At the r²SCAN+U level, CsPuBr6 (space group R-3m, #166) shows a highest spin moment in any atom-centred sphere of 3.72 μB.